First-principles data

Q: What does r²SCAN+rVV10 give for Tl3U3TiS8 in R-3m?
A: The U-site μ_spin magnitude (incl. SOC) is 2.11 Bohr magnetons, the Ti-site μ_spin magnitude (incl. SOC) is 1.06 Bohr magnetons and the total spin magnetic moment with spin-orbit coupling is 8.63 μB per formula unit.

Q: What does r²SCAN shifted to the HSE06 gap give for Cu₂BiGdO₂Se₂ in No. 99?
A: The calculated onset energy in excess of the band gap Eg is 0.03 eV, the direct absorption edge (α = 10 μm⁻¹) is 2.57 eV, the 589 nm absorption coefficient due to k-conserving transitions is 3.7 per μm and the ideal solar cell efficiency for a 0.5 μm thick absorber with direct absorption only is 31.7 %.

Task: estimate the r2SCAN meta-GGA result for a (110)-oriented ordered Hg₀.₅Zn₀.₅Te surface in No. 122.
Answer: surface ionization energy 5.26 eV

Q: What does r2SCAN meta-GGA give for Zn₂Pd₂Zr₂Mg in No. 12?
A: The bulk elastic modulus is 122 GPa.

Task: estimate the DFT (PBEsol) result for AlCaSi in No. 129.
Answer: formation energy -0.36 eV/atom

Q: What does r²SCAN+rVV10 give for HfGeSe₆ in No. 12?
A: The distance to the convex hull is 105 meV per atom, the E_coh per atom is 3.96 eV/atom, the crystallographic density Dx is 6.08 g/cm^3 and the formation enthalpy with spin-orbit coupling is -0.592 eV/atom.

Q: What does r2SCAN meta-GGA give for YNa₃F₇ in No. 8?
A: The Y 4d orbital occupancy per atom is 1.0, the DOS-weighted average of E − EF over occupied Y 4d states is -2.48 eV, the F 2p orbital occupancy per atom is 5.6 and the DOS-weighted average of E − EF over occupied F 2p states is -1.83 eV.

Q: What does r²SCAN+U give for NiEuLiF₆ in No. 163?
A: The magnetization M is 0.00 Bohr magnetons per atom.